| Formula | Symmetry | Case | Theory | Remark | Result |
|---|---|---|---|---|---|
| In2ThBr6 | C2/c | holes | r2SCAN with spin–orbit coupling | - | maximum S²σ/τ at room temperature 11 ×10¹⁰ W/(m K² s) |
| B1 lead sulfide | - | conduction-band electrons | HSE06 with spin–orbit coupling | - | maximum S²σ/τ at room temperature 4.6 ×10¹⁰ W/(m K² s); maximum S²σ/τ at 600 K 18 ×10¹⁰ W/(m K² s); maximum S²σ/τ at 900 K 40 ×10¹⁰ W/(m K² s) |
| γ-Zn3(PO4)2 | P21/c | holes | HSE06 with spin–orbit coupling | - | maximum S²σ/τ at room temperature 7.4 ×10¹⁰ W/(m K² s); maximum S²σ/τ at 600 K 12 ×10¹⁰ W/(m K² s); maximum S²σ/τ at 900 K 13 ×10¹⁰ W/(m K² s) |
| Ti(AsO$_4$)F | C2/c | hole transport | r2SCAN with spin–orbit coupling | - | maximum S²σ/τ at room temperature 7.3 ×10¹⁰ W/(m K² s); maximum S²σ/τ at 600 K 16 ×10¹⁰ W/(m K² s); maximum S²σ/τ at 900 K 22 ×10¹⁰ W/(m K² s) |
| Ba$_5$Sb$_2$O$_2$ | P4/mmm | conduction-band electrons | HSE06 with spin–orbit coupling | - | maximum S²σ/τ at room temperature 2.4 ×10¹⁰ W/(m K² s); maximum S²σ/τ at 600 K 6.6 ×10¹⁰ W/(m K² s); maximum S²σ/τ at 900 K 12 ×10¹⁰ W/(m K² s) |
| LiTaO$_2$ (lithium tantalum oxide) | P6$_3$/mmc | hole transport | r2SCAN with spin–orbit coupling | - | max. power factor/τ (Seebeck magnitude ≥ 100 μV/K, T = 600 K) 11 ×10¹⁰ W/(m K² s) |
| CaTi$_2$O$_5$ (calcium titanium oxide) | Pmmn | hole transport | HSE06 with spin–orbit coupling | - | maximum S²σ/τ at room temperature 18 ×10¹⁰ W/(m K² s) |
| Sr$_2$BiVO$_6$ (strontium bismuth vanadium oxide) | Cmc2$_1$ | conduction-band electrons | HSE06 with spin–orbit coupling | - | maximum S²σ/τ at room temperature 10 ×10¹⁰ W/(m K² s); maximum S²σ/τ at 600 K 16 ×10¹⁰ W/(m K² s); maximum S²σ/τ at 900 K 18 ×10¹⁰ W/(m K² s) |
| Ba$_2$Ca$_2$BiSbO | I4mm | hole transport | HSE06 with spin–orbit coupling | - | maximum S²σ/τ at room temperature 4.5 ×10¹⁰ W/(m K² s); maximum S²σ/τ at 600 K 9.5 ×10¹⁰ W/(m K² s); maximum S²σ/τ at 900 K 14 ×10¹⁰ W/(m K² s) |
| La$_3$SiN$_4$F | Pnma | hole transport | HSE06 with spin–orbit coupling | - | maximum S²σ/τ at room temperature 13 ×10¹⁰ W/(m K² s); maximum S²σ/τ at 600 K 23 ×10¹⁰ W/(m K² s); maximum S²σ/τ at 900 K 27 ×10¹⁰ W/(m K² s) |
| lithium tetrafluoroantimonate | P2$_1$3 | conduction-band electrons | HSE06 with spin–orbit coupling | - | maximum S²σ/τ at room temperature 17 ×10¹⁰ W/(m K² s); maximum S²σ/τ at 600 K 19 ×10¹⁰ W/(m K² s); maximum S²σ/τ at 900 K 18 ×10¹⁰ W/(m K² s) |
| anti-Ruddlesden-Popper Ca$_4$P$_2$O | - | hole transport | HSE06 with spin–orbit coupling | - | max. power factor/τ (Seebeck magnitude ≥ 100 μV/K, T = 300 K) 9.9 ×10¹⁰ W/(m K² s) |
| CaC4O4 | I41/amd | holes | HSE06 with spin–orbit coupling | The holes are so heavy that they may hop rather than move in bands, which the calculation assumes | maximum S²σ/τ at room temperature 18 ×10¹⁰ W/(m K² s); maximum S²σ/τ at 600 K 17 ×10¹⁰ W/(m K² s); maximum S²σ/τ at 900 K 14 ×10¹⁰ W/(m K² s) |
| Na$_2$Mg$_2$RuH$_8$ (sodium magnesium ruthenium hydride) | Pbam | hole transport | HSE06 with spin–orbit coupling | - | maximum S²σ/τ at room temperature 7.0 ×10¹⁰ W/(m K² s); maximum S²σ/τ at 600 K 9.0 ×10¹⁰ W/(m K² s); maximum S²σ/τ at 900 K 9.1 ×10¹⁰ W/(m K² s) |
| Ti$_3$O$_3$N$_2$ | Cmcm | hole transport | r2SCAN with spin–orbit coupling | - | max. power factor/τ (Seebeck magnitude ≥ 100 μV/K, T = 600 K) 11 ×10¹⁰ W/(m K² s) |
| Ba3In2O6 | I4/mmm | electrons | r2SCAN with spin–orbit coupling | - | maximum S²σ/τ at room temperature 2.9 ×10¹⁰ W/(m K² s); maximum S²σ/τ at 600 K 8.2 ×10¹⁰ W/(m K² s); maximum S²σ/τ at 900 K 14 ×10¹⁰ W/(m K² s) |